DFT results

## AcPbO (P4/nmm)
r²SCAN+rVV10 results
volume of the unit cell (Z = 2): 155.6 Å³

## HgTi₂Zr₂ (Cmmm)
DFT (r2SCAN) results
unit cell volume: 404.0 Å³
number of atoms in the cell: 20
volume per atom: 20.20 Å³

## KF (Fm-3m)
PET-OMat (a learned potential that was trained on PBE), at its own relaxed structure and not DFT's results
volume of the conventional unit cell: 159.3 Å³
number of atoms in the cell: 8
volume per atom: 19.91 Å³

## SnZrSSe₃ (Cm)
HSE06+D3(BJ) results
cell volume (12 atoms): 283.5 Å³

## PdLi (P-6m2)
PET-OMat-S (machine-learned potential) results
cell volume (Z = 1): 28.29 Å³

## Li₄BH₄I₃ (P6₃mc)
DFT (r2SCAN) results
unit cell volume (Z = 2): 492.2 Å³

## WVZr₂ (R-3m)
HISS results
remark: doubtful
volume of the unit cell (hexagonal axes): 232.3 Å³
number of atoms in the cell: 12

## Zn₂Mg₃Cu (Amm2)
hybrid DFT (HSE06) results
unit cell volume: 217.1 Å³
number of atoms in the cell: 12

## GaIn₂Sc₃ (P4/mmm)
r²SCAN+D3(BJ)-ATM+SOC results
unit-cell volume (6 atoms): 124.2 Å³

## Ru₂CaP₂ (Fmmm)
DFT (LDA) results
unit cell volume (20 atoms): 308.1 Å³

## ordered Hf₀.₅Zr₀.₅O₂ (Pban)
MACE-MPA-0 (machine-learned potential) results
volume of the unit cell: 138.5 Å³
number of atoms in the cell: 12

## ZrCuRb₃S₄ (P2₁)
DFT (r2SCAN) results
unit cell volume: 554.2 Å³
number of atoms in the cell: 18

## Hf2VN3 (I4/mmm)
DFT-PBEsol results
unit cell volume (Z = 2): 127.3 Å³

## KRb3Tl2I6 (C2)
DFT (LDA) results
unit cell volume (24 atoms): 1015 Å³

## Nb₂K₄S₁₁ (Pca2₁)
revTPSS results
volume of the unit cell (Z = 4): 1836 Å³

## η-Sn₄Au (Ccce)
DFT (r2SCAN) results
unit-cell volume (Z = 4): 509.6 Å³